compound & symmetry & functional & result \\
\hline
Al4Mg & I4/m & DFT (r2SCAN) & conventional cell volume (Z = 2) 170.5 Å³ \\
Sc4S & R-3m & DFT (r2SCAN) & conventional cell volume (hexagonal axes, 15 atoms) 342.6 Å³ \\
RhCs2OCl5 & Cmcm & r2SCAN+rVV10 & unit-cell volume 981.7 Å³; number of formula units Z 4 \\
InSrBa2 & P4mm & DFT (PBEsol) & cell volume (4 atoms) 182.1 Å³; volume per atom 45.54 Å³ \\
WCu2ZnO4 & P4/mmm & rev-vdW-DF2 & unit cell volume 82.93 Å³; number of atoms in the cell 8 \\
Al2TlAsO6 & Cmcm & r2SCAN+rVV10 & unit cell volume 546.4 Å³; number of atoms in the cell 40 \\
HfCu2O4 & I41/a & r2SCAN+U & unit cell volume 282.2 Å³; number of formula units Z 4 \\
RuIrMo6Nb8 & Fmmm & DFT (r2SCAN) & volume of the conventional unit cell (Z = 4) 1056 Å³ \\